Simulation summary

Q: What does GFN1-xTB (tight binding) give for cubic TiS2 (Fd-3m) (-2.25% (110) biaxial strain, out-of-plane dimension fixed)?
A: The lowest zone-centre optic mode frequency (negative when imaginary) is 30.11 1/cm.

Task: estimate the r2SCAN result for Pd2Ga on ZnSe(001).
Answer: interfacial energy per unit area (γ_int) 1.05 J m⁻²

Task: estimate the r2SCAN result for ordered Hf0.5Ti0.5Au (P4mm).
Answer: bare plasma frequency ω_pl 3.75 eV, √⟨v_F²⟩ 4.44 ×10⁵ m/s, bulk resistivity × electron mean free path 16.5 ×10⁻¹⁶ Ω m², plasma frequency along the direction where it is lowest 3.08 eV, highest plasma frequency ω_p in any direction 4.04 eV and figure of merit ρλ along the optimal transport axis 14.1 ×10⁻¹⁶ Ω m²

Q: What does r²SCAN+rVV10 give for Ba2SrSb2 (P21/c)?
A: The incompressibility is 27 GPa.

Task: estimate the strained cells' stresses (r²SCAN+rVV10) result for CaSnTe2 (P4/nmm) (temperature: 300, bands: hse06, carriers: holes, doping: 19).
Answer: longitudinal elastic constant supplied to AMSET 81 GPa

Q: What does HSE06+D3 give for ZnIn2GeN4 (Pc)?
A: The mean atomic volume is 12.9 A^3/atom.

Q: What does r²SCAN with HSE06 band edges give for a N_Se center in SrCuScSe3 (strontium copper scandium selenide) (P21/m) (Wyck. 2e, frac. coords 0.55 0.25 0.84, defect's lowest-energy growth limit) (remark: further charges may be stable)?
A: The defect formation enthalpy with the Fermi energy at midgap is 2.06 eV.

Task: estimate the r²SCAN+rVV10 result for Na3Ce2USe6 (sodium cerium uranium selenide) (C2/m).
Answer: average QTAIM atomic volume of Na 9.7 Å³, average QTAIM atomic volume of Ce 21.2 Å³, average QTAIM atomic volume of U 22.4 Å³ and average QTAIM atomic volume of Se 38.6 Å³

Q: What does r²SCAN+U shifted to the HSE06 gap give for YNi2PaO6 (yttrium nickel protactinium oxide) (P21/c)?
A: The refractive index in the long-wavelength limit is 2.08, the ε_∞ is 4.32, the refractive index at 589 nm is 2.13, the long-wavelength refractive-index anisotropy is 0.073, the optical anisotropy Δn (589 nm) is 0.076 and the V-number is 28.

Q: What does r2SCAN give for GaTa2F11 (gallium tantalum fluoride) (Ibam)?
A: The magnitude of C_Q(Ta) is 3594 MHz and the frequency of the uppermost Ta NQR line is 745 MHz.

Q: What does r2SCAN give for SrRh2GaGe (P4/nmm)?
A: The bare Drude plasma energy is 4.28 eV, the unscreened plasma energy (minimum over polarisation directions) is 3.80 eV, the lowest bulk plasmon energy is 13.86 eV, the −ε′/ε″ (633 nm) is 0.30, the solar absorptance of an opaque sample is 39 % and the luminous transmittance T_lum for a 10 nm thin film is 30 %.

Task: estimate the HSE06 result for Ti3Sb4O12 (Ccc2).
Answer: net magnetization 0.00 Bohr magnetons per atom

Task: estimate the r2SCAN result for Ca2Rh4PtSb3 (calcium rhodium platinum antimonide) (P-4m2).
Answer: real part of the dielectric function at 633 nm -5.3 and Im(ε) at 633 nm 15

Task: estimate the r2SCAN result for MgSnN2 (magnesium tin nitride) (R3m) (remark: doubtful).
Answer: phonon thermal conductivity along the c-axis at 300 K 37.90 W m-1 K-1

Q: What does r2SCAN give for MgTiPd6 (P4/mmm)?
A: The shear modulus of elasticity is 61.0 GPa, the modulus of elasticity is 163 GPa, the Poisson ratio is 0.33, the crystal density is 9.85 g/cm³, the hydrostatic bulk modulus is 164 GPa and the universal anisotropy is 1.4.

Task: estimate the r2SCAN result for BaRuIrO6 (barium ruthenium iridium oxide) (P312).
Answer: vibrational contribution to the free energy at 50 K 65 meV/atom, vibrational contribution to the free energy at 100 K 62 meV/atom, vibrational contribution to the free energy at 200 K 51 meV/atom, vibrational contribution to the free energy at 298 K 33 meV/atom, vibrational contribution to the free energy at 600 K -59 meV/atom and vibrational contribution to the free energy at 1000 K -237 meV/atom

Task: estimate the HSE06 result for TaRu2Te6 (tantalum ruthenium telluride) (C2/m).
Answer: calculated VBM–CBM gap 0.00 eV

Task: estimate the r2SCAN result for Zn3GeO5 (P2).
Answer: calculated minimum vertical gap between the valence and conduction bands 1.82 eV

Task: estimate the r2SCAN result for Pt3Ga2Al4 (P-3m1).
Answer: net magnetization 0.00 Bohr magnetons per atom

Q: What does HSE06+D3 give for SrAu2SnSe4 (I222)?
A: The calculated minimum vertical gap between the valence and conduction bands is 1.44 eV, the calculated band gap in the presence of spin-orbit coupling is 1.16 eV, the crystal density is 7.19 g/cm³ and the decomposition energy (negative if stable) is 72 meV/atom.

Task: estimate the r²SCAN+U result for Li2CoGaF8 (lithium cobalt gallium fluoride) (Cmmm).
Answer: VB1–VB2 splitting in the spin channel of the VBM 0.20 eV

Q: What does r2SCAN give for YPt2In5 (Immm)?
A: The reflectivity at 450 nm is 62 %, the reflectivity at 550 nm is 64 %, the reflectivity at 633 nm is 62 % and the reflectivity at 650 nm is 62 %.

Task: estimate the AMSET without the carriers' screening of phonons (r²SCAN's bands fitted to HSE06's, with spin-orbit coupling) result for In6S7 (P21/m).
Answer: Fröhlich scattering fraction for electrons in the impurity-free crystal at 600 K 98 %, AMSET peak σS² along the most favourable axis divided by σS² along the least favourable axis at equal n-type doping and 600 K 3.9, AMSET power factor at 600 K and optimal electron doping along the most favourable axis 11.1 μW/(cm K²), AMSET n-type conductivity at 600 K for n = 10¹⁹ cm⁻³ 20 S/cm and electron mobility at n = 10¹⁹ cm⁻³ and 600 K (AMSET) 13 cm² V⁻¹ s⁻¹

Q: What does r²SCAN+rVV10 give for non-crystalline As–Sb–Te (13 at.% As, 32 at.% Sb and 55 at.% Te) (remark: a learned potential made the glass)?
A: The volumetric mass density is 5.77 g/cm³.